We ran r2SCAN on Zr2TiNi2Pd2As4 (space group Pm) and found that its modulus of rigidity (G) is 65.2 GPa, its elastic modulus is 169 GPa, its Poisson's ratio is 0.30, its calculated density is 7.82 g/cm^3, its bulk modulus −V(∂P/∂V) is 140 GPa and its universal elastic anisotropy (A_U) is 0.11.
When Ba4SrInGa5 (space group P-6m2) is calculated with r2SCAN, the modulus of rigidity (G) is 19.9 GPa, the elastic modulus is 47.8 GPa, the Poisson's ratio is 0.20, the calculated density is 5.31 g/cm^3, the bulk modulus −V(∂P/∂V) is 26.6 GPa and the universal elastic anisotropy (A_U) is 0.16.